Computed values

We ran r²SCAN+U on MgNi$_2$O$_4$ (space group Cmcm, No. 63) and found that its quadrupole coupling size (Ni) is 5.91 MHz and its highest NQR line (Ni) is 2.97 MHz.